Simulation summary

compound & symmetry & theory & result & measured \\
\hline
ZrCo4Ga3 & R-3m & r²SCAN & shear modulus 78.4 GPa; Young's modulus 202 GPa; Poisson ratio 0.29; density 8.67 g/cm³; hydrostatic bulk modulus 161 GPa; universal anisotropy index 0.14 & - \\
In2GeS & I-42d & r²SCAN & shear modulus 23 GPa; Young's modulus 60 GPa & - \\
NaPd2Si2 & I4/mmm & r²SCAN & shear modulus 28 GPa; Young's modulus 76 GPa & - \\
LaTa3O9 & C2/m & r²SCAN & shear modulus 92.7 GPa; Young's modulus 244 GPa; Poisson ratio 0.32; density 7.49 g/cm³; hydrostatic bulk modulus 221 GPa; universal anisotropy index 1.1 & - \\
Ni3Cu5 & R-3m & r²SCAN & shear modulus 73 GPa; Young's modulus 192 GPa & - \\
V2MoMnB4 & Pmm2 & r²SCAN & shear modulus 218 GPa; Young's modulus 514 GPa; Poisson ratio 0.18; density 6.64 g/cm³; hydrostatic bulk modulus 267 GPa; universal anisotropy index 0.07 & - \\
Hf2FeC2 & I4/mmm & r²SCAN & shear modulus 122 GPa; Young's modulus 304 GPa & - \\
Nb6MoIn & Pm-3 & r²SCAN & shear modulus 66.5 GPa; Young's modulus 178 GPa; Poisson ratio 0.34; density 8.81 g/cm³; hydrostatic bulk modulus 181 GPa; universal anisotropy index 0.32 & - \\
NbNi3Pt4 & I4/mmm & r²SCAN & shear modulus 101 GPa; Young's modulus 266 GPa; Poisson ratio 0.31; density 15.7 g/cm³; hydrostatic bulk modulus 235 GPa; universal anisotropy index 0.40 & - \\
La8Ag2Zn & C2/m & r²SCAN & shear modulus 13.5 GPa; Young's modulus 35.4 GPa; Poisson ratio 0.31; density 6.65 g/cm³; hydrostatic bulk modulus 31.5 GPa; universal anisotropy index 1.0 & - \\
Ti5In6 & Immm & r²SCAN & shear modulus 41.3 GPa; Young's modulus 106 GPa; Poisson ratio 0.29; density 6.98 g/cm³; hydrostatic bulk modulus 84.4 GPa & - \\
YMo6Se8 & R-3 & r²SCAN & shear modulus 38.6 GPa; Young's modulus 99.7 GPa; Poisson ratio 0.29; density 6.97 g/cm³; hydrostatic bulk modulus 75.9 GPa; universal anisotropy index 1.1 & - \\
Sb & Pm-3m & r2SCAN+rVV10 & shear modulus 30.3 GPa; Young's modulus 78.4 GPa; Poisson ratio 0.29; density 6.97 g/cm³; hydrostatic bulk modulus 63.3 GPa; universal anisotropy index 2.8 & Sb (R-3m): Young's modulus = 75.8 GPa, density = 6.69 g/cm³ (300 K), bulk modulus = 39.8 GPa; Sb (rhombohedral, R-3m): Poisson's ratio = 0.33 (polycrystal, derived from measured elastic moduli); Sb (trigonal, R-3m): shear modulus = 20 GPa \\
Ca2La2Rh & P4/mmm & r²SCAN & shear modulus 17.3 GPa; Young's modulus 44.5 GPa; Poisson ratio 0.29; density 4.16 g/cm³; hydrostatic bulk modulus 34.5 GPa; universal anisotropy index 0.31 & - \\
orthorhombic rhenium dioxide & - & r2SCAN+rVV10 & shear modulus 168 GPa; Young's modulus 425 GPa & - \\
C16H22O14P4Pr2 & P-1 & r2SCAN+rVV10 & shear modulus 16.1 GPa; Young's modulus 41.9 GPa; Poisson ratio 0.30; density 2.44 g/cm³; hydrostatic bulk modulus 32.3 GPa; universal anisotropy index 1.1 & - \\
Zr2NiGe & P2_1/m & r²SCAN & shear modulus 66 GPa; Young's modulus 171 GPa & - \\
Fe5Co2Al7 & C2/m & r²SCAN & shear modulus 84 GPa; Young's modulus 207 GPa & - \\
ScTiFe4 & F-43m & r²SCAN & shear modulus 82.1 GPa; Young's modulus 204 GPa; Poisson ratio 0.24; density 6.27 g/cm³; hydrostatic bulk modulus 133 GPa; universal anisotropy index 0.12 & - \\
Mg10Ni5Sc4O21 & C2/c & r2SCAN+U & shear modulus 109 GPa; Young's modulus 269 GPa & - \\
Ti4AlGeN2 & P-6m2 & r²SCAN & shear modulus 119 GPa; Young's modulus 290 GPa; Poisson ratio 0.22; density 5.14 g/cm³; hydrostatic bulk modulus 174 GPa; universal anisotropy index 0.08 & - \\
Mg2CoGe & P6_3/mmc & r²SCAN & shear modulus 60.9 GPa; Young's modulus 147 GPa; Poisson ratio 0.21; density 4.62 g/cm³; hydrostatic bulk modulus 75.3 GPa; universal anisotropy index 0.53 & - \\
Li3Ag3Sn2 & R3m & r²SCAN & shear modulus 19 GPa; Young's modulus 51 GPa & - \\
KAg3Se2 & C2/m & r²SCAN & shear modulus 11.4 GPa; Young's modulus 30.6 GPa; Poisson ratio 0.35; density 5.96 g/cm³; hydrostatic bulk modulus 32.1 GPa; universal anisotropy index 1.9 & - \\
BaYCo4P4 & P4/mmm & r²SCAN & shear modulus 70.4 GPa; Young's modulus 173 GPa; Poisson ratio 0.23; density 6.12 g/cm³; hydrostatic bulk modulus 104 GPa; universal anisotropy index 0.44 & - \\
C4H14Al2N2O10P2 & P2_1/c & r2SCAN+rVV10 & shear modulus 25.0 GPa; Young's modulus 61.3 GPa; Poisson ratio 0.22; density 2.17 g/cm³; hydrostatic bulk modulus 29.3 GPa; universal anisotropy index 1.7 & - \\
CaSe2O5 & Pbcn & r²SCAN & shear modulus 19.8 GPa; Young's modulus 51.8 GPa; Poisson ratio 0.31; density 3.53 g/cm³; hydrostatic bulk modulus 45.0 GPa; universal anisotropy index 1.3 & - \\
Nd4MgIr & F-43m & r²SCAN & shear modulus 23.4 GPa; Young's modulus 61.2 GPa; Poisson ratio 0.31; density 7.42 g/cm³; hydrostatic bulk modulus 53.2 GPa; universal anisotropy index 0.01 & - \\
zincblende indium bismuthide & - & r2SCAN+rVV10 & shear modulus 17 GPa; Young's modulus 44 GPa & - \\
LuRhSn & P-62m & r²SCAN & shear modulus 48.4 GPa; Young's modulus 128 GPa; Poisson ratio 0.33; density 11 g/cm³; hydrostatic bulk modulus 121 GPa; universal anisotropy index 0.70 & - \\
cubic perovskite potassium cadmium fluoride & - & r²SCAN & shear modulus 24.0 GPa; Young's modulus 64.1 GPa; Poisson ratio 0.34; density 4.10 g/cm³; hydrostatic bulk modulus 65.8 GPa; universal anisotropy index 1.8 & - \\
ScMnFe4 & F-43m & r²SCAN & shear modulus 18 GPa; Young's modulus 51 GPa & - \\